DFT-PBEsol run on tetragonal CoNi2Hg (space group P4/mmm) finished: magnetic moment = 0.6 μB per atom
DFT (r2SCAN) run on LaVO4 (space group I41/a) finished: number of electrons in occupied 2p states per O atom = 4.7, occupied O 2p band centre relative to the VBM = -1.98 eV